Calculated properties

DFT (PBE) gives YbZnGaH (No. 129) a crystallographic density D_x of 8.23 g/cm³, an energy relative to competing phases of 48 meV/atom, an atomisation energy per atom of 2.33 eV atom⁻¹ and a D(E_F) of 0.53 per eV per atom.